- Ca3Zn2 (space group P4/mbm): r2SCAN, from the optical spectrum plasma energy of the free electrons 3.98 eV
- Li2Mg6Si3 (space group Immm): r2SCAN, from the optical spectrum plasma energy of the free electrons 4.99 eV
- InTe (space group Pm-3m): r2SCAN+rVV10, from the optical spectrum plasma energy of the free electrons 6.51 eV
- LuPtZn (space group Pnma), wavelength: 633, thickness: 10: PBEsol, from the optical spectrum plasma energy of the free electrons 4.25 eV
- NaHgI (space group Cmcm): r2SCAN+rVV10, from the optical spectrum plasma energy of the free electrons 2.32 eV
- Ag2Cl6Zn (space group C2): r2SCAN+rVV10, from the optical spectrum plasma energy of the free electrons 2.76 eV
- Heusler Pd2TiSn (space group Fm-3m): r2SCAN, from the optical spectrum plasma energy of the free electrons 3.75 eV
- AsPd2 (space group P-62m): r2SCAN, from the optical spectrum plasma energy of the free electrons 4.01 eV
- CaGaSn (space group P6_3/mmc): r2SCAN, from the optical spectrum plasma energy of the free electrons 1.70 eV
- MgAuGa (space group Pnma): r2SCAN, from the optical spectrum plasma energy of the free electrons 5.84 eV
- BaH8Mg2Rh (space group Pmmm), wavelength: 633, thickness: 10: PBEsol, from the optical spectrum plasma energy of the free electrons 3.49 eV
- B4MgW (space group Immm): r2SCAN, from the optical spectrum plasma energy of the free electrons 4.51 eV
- O2Ta (space group I4_1/amd): r2SCAN, from the optical spectrum plasma energy of the free electrons 5.32 eV
- CaPbTl2 (space group P4mm): r2SCAN, from the optical spectrum plasma energy of the free electrons 5.99 eV
- CaCd2Mg2 (space group P4/mbm): r2SCAN, from the optical spectrum plasma energy of the free electrons 5.09 eV
- C2O2RbZr3 (space group P6_3/mmc), wavelength: 633, thickness: 10: PBEsol, from the optical spectrum plasma energy of the free electrons 3.67 eV
- Li2PtH2 (space group I4/mmm), wavelength: 633, thickness: 10: r2SCAN, from the optical spectrum plasma energy of the free electrons 4.28 eV
- KPd2Sb2 (space group I4/mmm): r2SCAN, from the optical spectrum plasma energy of the free electrons 4.22 eV
- Li2PtSn (space group F-43m), wavelength: 633, thickness: 10: PBE, from the optical spectrum plasma energy of the free electrons 7.05 eV
- Cu2Li5Si2 (space group P-3m1): r2SCAN+rVV10, from the optical spectrum plasma energy of the free electrons 4.68 eV